Simulation summary

MgGaAlS₃Se (P1, triclinic) | SOGGA | unit cell volume (Z = 1) 155.3 Å³
Ag2CdGeTe4 (I-4) | PET-OMat-S (machine-learned potential) | unit cell volume 532.3 Å³ | number of atoms in the cell 16 | volume per atom 33.27 Å³
Au2AgCuIn2 (C2) | DFT-PBEsol | unit cell volume 215.8 Å³ | number of atoms in the cell 12
Rb₂Ag₂TiSe₄ (C222, orthorhombic) | DFT-PBEsol | unit cell volume (Z = 2) 500.2 Å³
LaYAgZn (F4̄3m, cubic) | DFT-PBEsol | unit cell volume (16 atoms) 389.6 Å³
NaAgTaSbO₆ (R3, rhombohedral) | SevenNet-0 (machine-learned potential) | unit cell volume (hexagonal axes) 367.6 Å³ | number of formula units Z 3
LiPbO(OH) (P4/nmm) | rev-vdW-DF2 | unit cell volume (10 atoms) 121.4 Å³
Ta₃Ga (Pm3̄n, cubic) | MS2 | unit cell volume 134.9 Å³ | number of formula units Z 2 | volume per atom 16.87 Å³
TaSi₃Ge₄ (Amm2, orthorhombic) | GFN1-xTB (tight binding) | unit cell volume 363.7 Å³ | number of atoms in the cell 16 | volume per atom 22.73 Å³
KU2Te6 (Immm) | DFT-PBEsol | unit cell volume 582.1 Å³ | number of formula units Z 2
Ca2SnF8 (C2/m) | PET-MAD-S 1.6 (machine-learned potential) | unit cell volume 304.8 Å³ | number of atoms in the cell 22
Ti₃VWSi₃ (P6₃22, hexagonal) | DFT-PBE | unit cell volume 238.0 Å³ | number of formula units Z 2
Ni₂B (I4/mcm, tetragonal) | SevenNet-0 (machine-learned potential) | unit cell volume (12 atoms) 105.4 Å³
BeZn₃SSe₃ (P3m1, trigonal) | PET-MAD-S 1.6 (machine-learned potential) | unit cell volume (8 atoms) 164.7 Å³
ZrTi2N3 (P-3m1) | DFT-PBEsol | unit cell volume 60.76 Å³ | number of formula units Z 1
Zr₂N₂O (I4/mmm, tetragonal) | vdW-DF3-opt1 | unit cell volume (Z = 2) 176.7 Å³
LaNi₈ (R3̄m, rhombohedral) | DFT-r2SCAN | unit cell volume (hexagonal axes) 719.3 Å³ | number of atoms in the cell 54 | volume per atom 13.32 Å³
LiRhF₄ (Cmmm, orthorhombic) | DFT-HSE06 | unit cell volume (Z = 2) 138.2 Å³ | volume per atom 11.52 Å³
TaCoCu₂ (Pmmn, orthorhombic) | DFT-r2SCAN | unit cell volume (8 atoms) 100.7 Å³ | volume per atom 12.59 Å³
PtPdNiGa (Pmmm, orthorhombic) | DFT-r2SCAN | unit cell volume (Z = 1) 54.67 Å³ | volume per atom 13.67 Å³
M-type GdTaO₄ (C2/c, monoclinic) | DFT-r2SCAN | unit cell volume (24 atoms) 304.0 Å³ | volume per atom 12.67 Å³
MgZnIn₄Se₈ (R3m, rhombohedral) | PET-OMat-S (machine-learned potential) | unit cell volume (hexagonal axes, 42 atoms) 1113 Å³
BaUI₆ (Cc, monoclinic) | r2SCAN+rVV10 | unit cell volume 1501 Å³ | number of atoms in the cell 32
HgBiAlTe4 (I-4) | DFT-PBEsol | unit cell volume (14 atoms) 479.4 Å³
Sr₃Al (P4/mmm, tetragonal) | DFT-HSE06 | unit cell volume (Z = 1) 172.8 Å³
La₂Sc (R32, rhombohedral) | PET-OMat-S (machine-learned potential) | unit cell volume (hexagonal axes) 593.5 Å³ | number of formula units Z 6
Fe₆In₂Sn₃Pb (Imm2, orthorhombic) | DFT-r2SCAN (remark: not the ground state) | unit cell volume (Z = 2) 446.3 Å³
Cd₃(SH)S₂Cl (C2/c, monoclinic) | DFT-r2SCAN | unit cell volume 1564 Å³ | number of atoms in the cell 64
ZrI₂ (R3m, rhombohedral) | HSE06+D3 | unit cell volume (hexagonal axes, Z = 3) 255.7 Å³
BaSr2ZrTi2O9 (P-3m1) | rigid-ion Morse (force field) | unit cell volume 195.3 Å³ | number of formula units Z 1
LiZnP (F-43m) | r2SCAN+D3(BJ) | unit cell volume (Z = 4) 181.0 Å³
NiSc₃O₆ (P2₁/c, monoclinic) | r2SCAN+U | unit cell volume 211.8 Å³ | number of formula units Z 2